compound	symmetry	functional	result
PtSn4 intermetallic	Ccce	LDA	conventional cell volume (Z = 4) 458.6 Å³; volume per atom 22.93 Å³
La-123 (Ba2LaCu3O7)	-	PET-OMAD-S (machine-learned potential)	cell volume (13 atoms) 176.3 Å³; volume per atom 13.56 Å³